DFT results

formula & symmetry & theory & result \\
\hline
KMnInF$_6$ & P$\bar{3}$1c & r2SCAN+U & n(In 5p) per atom summed over filled states 0.5; DOS-weighted average of E − E$_{VBM}$ over occupied In 5p states -4.91 eV; n(F 2p) per atom summed over filled states 5.7; DOS-weighted average of E − E$_{VBM}$ over occupied F 2p states -3.89 eV \\
Sr2LaSbO6 & Fm-3m & r²SCAN & n(Sb 5p) per atom summed over filled states 1.0; DOS-weighted average of E − E$_{VBM}$ over occupied Sb 5p states -3.77 eV; n(O 2p) per atom summed over filled states 5.0; DOS-weighted average of E − E$_{VBM}$ over occupied O 2p states -1.63 eV \\
K$_2$Se$_2$O$_7$ & C2/c & r²SCAN & n(K 3p) per atom summed over filled states 6.0; DOS-weighted average of E − E$_{VBM}$ over occupied K 3p states -10.33 eV; n(Se 4p) per atom summed over filled states 1.5; DOS-weighted average of E − E$_{VBM}$ over occupied Se 4p states -4.88 eV; n(O 2p) per atom summed over filled states 4.9; DOS-weighted average of E − E$_{VBM}$ over occupied O 2p states -1.86 eV \\
PbCdIn2Cl6 & P4mm & r2SCAN+rVV10 & n(Pb 6s) per atom summed over filled states 2.0; DOS-weighted average of E − E$_{VBM}$ over occupied Pb 6s states -6.17 eV; n(Pb 6p) per atom summed over filled states 1.3; n(Cd 4d) per atom summed over filled states 10; DOS-weighted average of E − E$_{VBM}$ over occupied Cd 4d states -7.43 eV; n(In 5s) per atom summed over filled states 2.0 \\
K$_2$Yb$_2$BiP & P4mm & r2SCAN+rVV10 & n(K 3p) per atom summed over filled states 6.0; DOS-weighted average of E − E$_{VBM}$ over occupied K 3p states -15.95 eV; n(Yb 5d) per atom summed over filled states 1.6; n(Yb 4f) per atom summed over filled states 13.8; DOS-weighted average of E − E$_{VBM}$ over occupied Yb 4f states -0.08 eV; n(Bi 6s) per atom summed over filled states 1.6 \\
Tl$_2$AgMnCl$_6$ & I4/m & r2SCAN+U+rVV10 & n(Tl 6s) per atom summed over filled states 2.0; normalized first moment of the occupied Tl 6s projected density of states about E$_F$ -3.58 eV; n(Tl 6p) per atom summed over filled states 0.7; n(Ag 4d) per atom summed over filled states 9.7; normalized first moment of the occupied Ag 4d projected density of states about E$_F$ -3.03 eV; n(Mn 3d) per atom summed over filled states 5.1 \\
Er$_2$Ni$_2$Ga & Immm & r²SCAN & n(Er 5d) per atom summed over filled states 2.2; normalized first moment of the occupied Er 5d projected density of states about E$_F$ -2.39 eV; n(Ni 3d) per atom summed over filled states 8.9; normalized first moment of the occupied Ni 3d projected density of states about E$_F$ -2.05 eV; n(Ga 4s) per atom summed over filled states 1.2; normalized first moment of the occupied Ga 4s projected density of states about E$_F$ -7.03 eV \\
Sc$_2$CoAg & P4/mmm & r²SCAN & n(Sc 3d) per atom summed over filled states 1.9; normalized first moment of the occupied Sc 3d projected density of states about E$_F$ -1.79 eV; n(Co 3d) per atom summed over filled states 7.8; normalized first moment of the occupied Co 3d projected density of states about E$_F$ -2.10 eV; n(Ag 4d) per atom summed over filled states 9.8; normalized first moment of the occupied Ag 4d projected density of states about E$_F$ -5.33 eV \\